Computed values

## La$_{10}$Sn$_{3}$Bi$_{3}$ (space group P$\bar{6}$2m, No. 189), 119Sn Mössbauer spectrum
r2SCAN meta-GGA results
isomer shift against CaSnO3 or SnO2 (Sn): 1.87 mm/s
quadrupole splitting (Sn): -0.64 mm/s
field gradient Vzz (Sn): 7.21 ×10²¹ V/m²
field gradient's asymmetry (Sn): 0.69

## La$_{3}$Ag$_{9}$Au$_{2}$ (space group Immm, No. 71)
r2SCAN meta-GGA results
resistivity times mean free path along worst axis: 28.3 ×10⁻¹⁶ Ω m²

## ZrRhPd$_{2}$ (space group P4/mmm, No. 123)
r2SCAN meta-GGA results
resistivity times mean free path along worst axis: 14.1 ×10⁻¹⁶ Ω m²

## MgZrIrAl (space group F$\bar{4}$3m, No. 216)
SG4 results
elastic constant C44: 103.8 GPa
Poisson's ratio (Hill average): 0.308
longitudinal speed of sound in a polycrystal: 5.308 km/s
transverse speed of sound in a polycrystal: 2.796 km/s
elastic Debye temperature: 366.7 K

## AlPSe2S2 (space group P1)
r2SCAN+rVV10 results
field gradient Vzz (Al): 1.16 ×10²¹ V/m²
field gradient's asymmetry (Al): 0.03
quadrupole coupling size (Al): 4.13 MHz
highest NQR line (Al): 1.24 MHz
field gradient Vzz (P): 0.44 ×10²¹ V/m²
field gradient's asymmetry (P): 0.86

## Ba$_{2}$SrZn (space group P4/mmm, No. 123)
r2SCAN meta-GGA results
resistivity times mean free path along worst axis: 31.7 ×10⁻¹⁶ Ω m²
spin polarisation of current: -2 %

## ordered Hf$_{0.5}$Ti$_{0.5}$Fe$_{2}$ (space group F$\bar{4}$3m, No. 216)
r2SCAN meta-GGA results
magnetisation: 0.99 T
spin polarisation at Fermi level: 4 %

## CaLa$_{2}$Au$_{3}$ (space group P4/mmm, No. 123)
r2SCAN meta-GGA results
permittivity at 633 nm (ε1): -8.4
permittivity at 633 nm (ε2): 13

## FeCo$_{6}$Pt$_{12}$ (space group R$\bar{3}$, No. 148)
r2SCAN meta-GGA results
mean Bader charge (Fe): 0.99 e
mean Bader charge (Co): 0.62 e
mean Bader charge (Pt): -0.39 e

## BaCo$_{2}$Ge (space group P6$_{3}$/mmc, No. 194)
PBEsol+SOC results
net moment: 0.7 μB/atom

## Sr$_{3}$GeO$_{5}$ (space group P4/ncc, No. 130), H interstitial
DD-RSH-CAM results
transition level above valence band (+1/-1): 4.90 eV
transition level below conduction band (+1/-1): 1.41 eV

## Pb$_{5}$HfTi$_{4}$O$_{15}$ (space group Cm, No. 8)
r2SCAN meta-GGA results
energy above hull: 12 meV/atom
cohesive energy: 5.85 eV/atom
density: 8.26 g/cm³
formation energy with spin-orbit coupling: -2.514 eV/atom

## Sr$_{2}$ErReO$_{6}$ (space group Fm$\bar{3}$m, No. 225)
r2SCAN meta-GGA results
field gradient Vzz (Sr): 0.00 ×10²¹ V/m²
field gradient Vzz (Er): 0.00 ×10²¹ V/m²
field gradient Vzz (Re): 0.00 ×10²¹ V/m²
field gradient Vzz (O): 1.29 ×10²¹ V/m²
field gradient's asymmetry (O): 0.00
quadrupole coupling size (O): 0.796 MHz

## Na6Cu7O14 (space group C2/m)
r2SCAN meta-GGA results
density: 4.20 g/cm³
energy above competing phases: 33 meV/atom
cohesive energy: 3.78 eV/atom
states at Fermi level: 0.37 per eV per atom

## MnPuF6 (space group Fm-3m)
r2SCAN+U results
energy above hull: 58 meV/atom
density: 4.51 g/cm³
formation energy with spin-orbit coupling: -3.507 eV/atom

## NaSr$_{2}$WO$_{6}$ (space group P2$_{1}$/c, No. 14)
r2SCAN meta-GGA results
field gradient Vzz (Na): -0.49 ×10²¹ V/m²
field gradient's asymmetry (Na): 0.97
quadrupole coupling size (Na): 1.24 MHz
highest NQR line (Na): 0.712 MHz
field gradient Vzz (Sr): -3.55 ×10²¹ V/m²
field gradient's asymmetry (Sr): 0.18